Formula, Space group, System, Method, Lowest optical phonon frequency at Γ (imaginary shown as negative) [1/cm]
AlAsO4, P3121, "+1.5% biaxial strain in the (0001) plane, other dimensions held", r2SCAN, 47.40
AgHg2Cu3, P-3m1, -, HSE06, 52.90